Crystal & Symmetry & lab value & Theory & Remark & Result \\
\hline
Y10Sn3Te3 & P-62m & - & r2SCAN & - & ħω_p 2.16 eV; √⟨v_F²⟩ 3.01 ×10⁵ m/s; ρλ 36.9 ×10⁻¹⁶ Ω m²; min. plasma freq. 1.86 eV; largest principal plasma frequency 2.67 eV; resistivity–mean free path product along the best axis 27.6 ×10⁻¹⁶ Ω m² \\
R-3m RbDyS2(11-20) on P63/mmc MoTe2(0001), fit 2 & - & - & r2SCAN+rVV10 with HSE06 band edges & 4f levels left out & ΔE$_v$ (film relative to the substrate) -0.574 eV; ΔE$_c$ (film relative to the substrate) 1.36 eV \\
RbNa$_2$AgO$_2$ & Pnnm & - & r2SCAN & - & electron effective mass m$_n$* (density of states) 0.89 mₑ; effective conduction band density of states (300 K) 2.1e+19 per cm³; spacing of the two lowest CBs 1.14 eV; effective mass (holes) 9.5 mₑ; hole DOS effective mass 18 mₑ; effective density of states in the valence band at 300 K 1.9e+21 per cm³ \\
CoNiAs4 & P2/m & - & r2SCAN & - & ε′(633 nm) 18; imaginary part of the dielectric function at 633 nm 23 \\
BiMgZnO4 & Imma & - & r2SCAN & - & distance between the nearest zinc and oxygen atoms 2.01 Å; distance between the nearest magnesium and oxygen atoms 2.10 Å; distance between the nearest bismuth and oxygen atoms 2.20 Å \\
NiCl$_2$·4H$_2$O & P2$_1$/c & density 2.217 g/cm³ (monoclinic, 295 K, flotation) & r2SCAN+U+rVV10 & - & E$_{hull}$ 0.0 meV/atom; ρ 2.34 g cm⁻³ \\
Y$_6$AgIn$_3$ & P2$_1$/m & - & r2SCAN & - & partial DOS of Y 4d states at E$_F$ per eV and Y atom 0.90; partial DOS of Ag 4d states at E$_F$ per eV and Ag atom 0.088; partial DOS of In 5s states at E$_F$ per eV and In atom 0.023; partial DOS of In 5p states at E$_F$ per eV and In atom 0.35 \\
KGdTeSe & R3m & - & r2SCAN+rVV10 & - & in-plane (ab) electron effective mass 0.59 mₑ; m$_e$* along c 0.89 mₑ \\